crystal & space group & method & chromium 3d occupation number per atom & occupied Cr 3d band center relative to the Fermi level [eV] \\
\hline
VWMoCr & F-43m & r²SCAN & 5.1 & -1.75 \\